{"compound": "Pd2Pt2SiGe3", "space_group": "I4mm", "method": "r²SCAN", "volume of the conventional unit cell [Å³]": 248.8, "number of formula units Z": 2, "volume per atom [Å³]": 15.55}
{"compound": "cubic titanium(III) fluoride", "method": "CHGNet 0.3.0 (machine-learned potential)", "volume of the conventional unit cell (4 atoms) [Å³]": 61.59, "volume per atom [Å³]": 15.40}
{"compound": "CoHfPtSi₂", "space_group": "Cmme", "method": "PBEsol", "volume of the conventional unit cell (20 atoms) [Å³]": 284.6}
{"compound": "SiTa", "space_group": "Cmcm", "method": "HSE06", "volume of the conventional unit cell (Z = 4) [Å³]": 120.7}
{"compound": "YZr3N4", "space_group": "P63mc", "method": "r²SCAN", "volume of the conventional unit cell [Å³]": 203.4, "number of formula units Z": 2}
{"compound": "MoSi₄V", "space_group": "Cmme", "method": "PBEsol", "volume of the conventional unit cell (24 atoms) [Å³]": 309.8, "volume per atom [Å³]": 12.91}
{"compound": "Ba₂SeSr₂Te₇Ti₂", "space_group": "P1", "method": "PET-OMat-S (machine-learned potential)", "volume of the conventional unit cell [Å³]": 517.3, "number of formula units Z": 1}
{"compound": "B₇WY₃", "space_group": "Cmcm", "method": "r²SCAN", "volume of the conventional unit cell (44 atoms) [Å³]": 526.2, "volume per atom [Å³]": 11.96}